Calculated properties

At the HSE06 level, the Ni-Cu compound Ni4Cu5 [I4/mmm] (remark: doubtful: the cells may be in different spin or electronic states, so their differences needn't come from the stated change; other calculations of this phase find no net moment) shows a magnetic moment per formula unit of 2.64 μB.
At the r2SCAN+rVV10 level, Ga3Br5 [P4/mmm] shows a net moment of 0.00 μB per formula unit.
At the PBEsol level, U3Si [I4/mcm] shows a magnetic moment of 0.00 μB/formula unit.
At the r2SCAN level, Cs4Mg3F10 (cesium magnesium fluoride) [I4/mmm] shows a magnetic moment of 0.00 μB per formula unit.
According to r2SCAN, the Mn-Fe-In compound MnFeIn2 [P4/mmm] has a total spin moment of 0.00 μB per formula unit.
According to optB88-vdW, WCo8 [I4/mmm] has a net moment of 8.46 μB per formula unit.
At the r2SCAN level, LiNd2BiO6 (lithium neodymium bismuth oxide) [P21/c] (remark: 4f moments left out) shows a net moment of 0.00 μB/formula unit.
At the r2SCAN level, the Li-Ga compound Li3Ga2 [R-3m] shows a net moment of 0.00 μB/formula unit.
According to HSE06, Be15Al4O21 (beryllium aluminum oxide) [P31m] has a total magnetic moment per formula unit of 0.00 μB.
At the r2SCAN level, Tl2RhF6 [P-3m1] shows a net magnetic moment of 0.00 μB per formula unit.
According to r2SCAN, magnesium sulfide [F-43m] has a net moment of 0.00 μB/formula unit.
At the WC level, Fe2Ni3 [C2/m] shows a magnetic moment of 7.20 μB/formula unit.
At the HSE06 level, KGaS2 [C2/c] shows a total magnetic moment of 0.00 μB per formula unit.
At the r2SCAN level, TlCrF6 (thallium chromium fluoride) [R-3] (remark: another spin order may be lower) shows a net magnetic moment of 3.00 μB/formula unit.
At the r2SCAN level, Na2WReO6 (sodium tungsten rhenium oxide) [Fm-3m] shows a total magnetic moment per formula unit of 0.00 μB.
At the HSE06 level, the Ti-Mo-Co compound Ti2Mo5Co [Pmmm] (remark: another spin order may be lower) shows a total spin moment of 1.19 μB per formula unit.
At the r2SCAN level, Pr8BiV4O20(AsO4)3 [I-42m] (remark: 4f moments left out) shows a total spin moment per formula unit of 0.00 μB.
According to r2SCAN, CaCo3Ti4O12 [Im-3] has a net magnetic moment of 9.0 μB per formula unit.
According to r2SCAN, RbBiMgPdO6 [P312] has a total magnetic moment per formula unit of 0.00 μB.
At the rev-vdW-DF2 level, iron phosphorus trisulfide [C2/m] shows a magnetic moment of 0.00 μB per formula unit.
According to r2SCAN+U+rVV10, K4W2OCl10 [I4/mmm] has a total magnetic moment of 0.00 μB/formula unit.
According to HSE06, Rb4TiO4 (rubidium titanium oxide) [C2/c] has a total magnetic moment of 0.00 μB per formula unit.
According to r2SCAN+rVV10, Zr3IBr7 [P3m1] has a total magnetic moment of 2.00 μB/formula unit.
At the r2SCAN+rVV10 level, the Ac-Ag-In compound Ac2AgIn [Fm-3m] shows a magnetic moment per formula unit of 0.00 μB.
According to r2SCAN, gallium monoxide [Imm2] has a net moment of 0.00 μB/formula unit.
According to HSE06+D3, stannous chloride [P4/nmm] has a magnetic moment of 0.00 μB/formula unit.
According to PBEsol, the Ti-Fe-Pt compound Ti2FePt3 [R-3m] (remark: doubtful; another spin order may be lower) has a net magnetic moment of 1.50 μB/formula unit.
At the r2SCAN level, RuIrP (ruthenium iridium phosphide) [F-43m] shows a net magnetic moment of 0.00 μB per formula unit.
According to r2SCAN+rVV10, Cs3Hf12N16 [P-6] (remark: the magnetic order is undecided) has a total magnetic moment of 3.00 μB/formula unit.
According to r2SCAN+U, CaMo2O4 (calcium molybdenum oxide) [Pnma] has a net moment of 0.00 μB/formula unit.
At the r2SCAN+rVV10 level, YCu2Ge2 (yttrium copper germanide) [I4/mmm] shows a net magnetic moment per formula unit of 0.00 μB.
According to r2SCAN, GdGa15As16 (gadolinium gallium arsenide) [I-43m] (remark: the magnetic order is undecided) has a magnetic moment of 7.00 μB/formula unit.